First-principles data

Within LDA, Rb₂CaZn₂Se₃S (Cm, no. 8) is found to have a cell volume V of 457.4 Å³ and a number of atoms in the cell of 18. silicon dioxide (P6₃22, no. 182) was studied in BKS (force field), where its volume of the conventional unit cell (12 atoms) equals 202.9 Å³. Within r2SCAN+rVV10, indium(III) bromide (R3̄, no. 148) is found to have a volume of the conventional unit cell (hexagonal axes, 24 atoms) of 739.2 Å³ and a volume per atom of 30.80 Å³. Within PBEsol, In₂Ga₃N₅ (R3m, no. 160) is found to have a conventional cell volume (hexagonal axes) of 389.5 Å³ and a number of atoms in the cell of 30. Within r2SCAN, YV₆W (P4/nmm, no. 129) is found to have a volume of the conventional unit cell of 1305 Å³ and a number of atoms in the cell of 80. Within r2SCAN, Li5Co3As4 (P-42m) is found to have a unit cell volume of 179.4 Å³, a number of formula units Z of 1 and a volume per atom of 14.95 Å³. Au₅Sn (C2/m, no. 12) was studied in r2SCAN, where its volume of the conventional unit cell equals 221.5 Å³ and its number of formula units Z equals 2. Within SevenNet-l3i5 (machine-learned potential), MnNbRh2 (P4/mmm) (remark: doubtful: it relaxed to a cell whose proportions differ from the given one's by over 8%) is found to have a cell volume (12 atoms) of 180.6 Å³. ZrTi₃O₈ (C222, no. 21) was studied in rigid-ion Morse (force field), where its volume of the conventional unit cell (24 atoms) equals 291.5 Å³. MgHf₃As₄ (Pm3̄m, no. 221) was studied in PBEsol, where its unit cell volume (8 atoms) equals 155.8 Å³. MoBr6 (P-31m) was studied in rVV10, where its unit cell volume equals 202.0 Å³ and its number of atoms in the cell equals 7. Na4Sn3GeP4 (R3m) was studied in r2SCAN+rVV10, where its volume of the unit cell (hexagonal axes) equals 885.6 Å³ and its number of formula units Z equals 3. Within LDA, CsKSe (F4̄3m, no. 216) is found to have a unit-cell volume (12 atoms) of 484.2 Å³. Tl₂PbZrSe₄ (I4̄2m, no. 121) was studied in r2SCAN+rVV10, where its volume of the unit cell (Z = 2) equals 477.6 Å³. chalcopyrite silver gallium telluride was studied in HSE06+D3, where its cell volume V (16 atoms) equals 467.5 Å³. Within r2SCAN+rVV10, La₆SnGe₂Te₃ (C2/m, no. 12) is found to have a cell volume V (24 atoms) of 800.9 Å³ and a volume per atom of 33.37 Å³. Within r2SCAN+rVV10, Y₂TiO₅(O₂) (P1̄, no. 2) is found to have a unit cell volume of 1098 Å³ and a number of atoms in the cell of 80. Within r2SCAN, Ag2CdGeSe3Te (Cm) is found to have a unit cell volume (16 atoms) of 444.3 Å³. Within r2SCAN, CoZnSn (P2₁/m, no. 11) is found to have a conventional cell volume of 99.90 Å³ and a number of formula units Z of 2. Ta3MoGe2C2 (P3m1) was studied in LDA, where its volume of the conventional unit cell (8 atoms) equals 108.1 Å³. Within PET-MAD-S 1.6 (machine-learned potential), Sn₅C₄Ge (R3m, no. 160) (remark: doubtful: it relaxed to a cell whose proportions differ from the given one's by over 8%) is found to have a unit cell volume (hexagonal axes) of 541.5 Å³ and a number of formula units Z of 3. NbW₃S₇Se (P3m1, no. 156) was studied in GFN1-xTB (tight binding), where its unit cell volume (12 atoms) equals 205.5 Å³. BiInF₆ (R3̄, no. 148) was studied in r2SCAN+rVV10, where its cell volume (hexagonal axes) equals 375.4 Å³ and its number of formula units Z equals 3. Ac₂Si₂Se₇ (P2₁/c, no. 14) was studied in r2SCAN, where its unit cell volume equals 1331 Å³, its number of formula units Z equals 4 and its volume per atom equals 30.26 Å³.